RbTl₃Cl₄ (Cmmm) / r2SCAN+rVV10 shifted to the HSE06 gap / long-wavelength refractive index 1.95 / high-frequency dielectric constant ε_∞ 3.79 / real refractive index (589 nm) 2.01 / optical birefringence (λ → ∞) 0.002 / birefringence Δn at 589 nm 0.002 / Abbe's number 18
NbRhS₄ (Pmn2₁) / r2SCAN+rVV10 shifted to the HSE06 gap / long-wavelength refractive index 3.73 / high-frequency dielectric constant ε_∞ 13.9 / real refractive index (589 nm) 3.82 / optical birefringence (λ → ∞) 1.158 / birefringence Δn at 589 nm 1.093 / direct optical absorption onset E_onset at 1 μm⁻¹ 0.90 eV
Mg6Bi3Sb (Cmc21) / r2SCAN shifted to the HSE06 gap+SOC / long-wavelength refractive index 3.73 / high-frequency dielectric constant ε_∞ 13.9 / real refractive index (589 nm) 4.26 / optical birefringence (λ → ∞) 0.205 / birefringence Δn at 589 nm 0.131 / direct optical absorption onset E_onset at 1 μm⁻¹ 0.40 eV
Rb₂NpZrO₆ (Fm-3m) / r2SCAN shifted to the HSE06 gap / long-wavelength refractive index 2.12 / high-frequency dielectric constant ε_∞ 4.50 / real refractive index (589 nm) 2.20 / Abbe's number 19 / direct optical absorption onset E_onset at 1 μm⁻¹ 4.06 eV / calculated E_onset − E_g 0.48 eV
Na₂ZrSe₃ (C2/m) / r2SCAN shifted to the HSE06 gap / long-wavelength refractive index 2.59 / high-frequency dielectric constant ε_∞ 6.69 / real refractive index (589 nm) 2.98 / optical birefringence (λ → ∞) 0.186 / birefringence Δn at 589 nm 0.363 / direct optical absorption onset E_onset at 1 μm⁻¹ 2.55 eV
Rb₂Sn₂SbAs (P3m1) / r2SCAN+rVV10 shifted to the HSE06 gap / long-wavelength refractive index 3.23 / high-frequency dielectric constant ε_∞ 10.4 / real refractive index (589 nm) 3.87 / optical birefringence (λ → ∞) 0.340 / birefringence Δn at 589 nm 1.239 / direct optical absorption onset E_onset at 1 μm⁻¹ 0.58 eV
NASICON-type Na₃Sc₂(PO₄)₃ (Cc) / r2SCAN shifted to the HSE06 gap / long-wavelength refractive index 1.60 / high-frequency dielectric constant ε_∞ 2.57 / real refractive index (589 nm) 1.62 / optical birefringence (λ → ∞) 0.008 / birefringence Δn at 589 nm 0.009 / Abbe's number 57
Rb3BAs2 (C2/c) / r2SCAN+rVV10 shifted to the HSE06 gap / long-wavelength refractive index 2.20 / high-frequency dielectric constant ε_∞ 4.83 / real refractive index (589 nm) 2.49 / optical birefringence (λ → ∞) 0.643 / birefringence Δn at 589 nm 1.070 / direct optical absorption onset E_onset at 1 μm⁻¹ 2.57 eV